Simulation summary

## Th4CeO10 in #166
r2SCAN+SOC results
valence spin splitting: 0.00 meV
valence spin splitting coefficient α: 0.00 eV Å
conduction spin splitting: 0.00 meV
conduction spin splitting coefficient α: 0.00 eV Å

## SnAuYSe3 in #62
r2SCAN+SOC results
valence spin splitting: 0.00 meV
valence spin splitting coefficient α: 0.00 eV Å
conduction spin splitting: 0.00 meV
conduction spin splitting coefficient α: 0.00 eV Å

## Sn5Rb6I6F10 in #12
r2SCAN+SOC results
valence spin splitting: 0.00 meV
valence spin splitting coefficient α: 0.00 eV Å
conduction spin splitting: 0.00 meV
conduction spin splitting coefficient α: 0.00 eV Å

## Mo2SBr2 in #63
r2SCAN+SOC results
valence spin splitting: 0.00 meV
valence spin splitting coefficient α: 0.00 eV Å
conduction spin splitting: 0.00 meV
conduction spin splitting coefficient α: 0.00 eV Å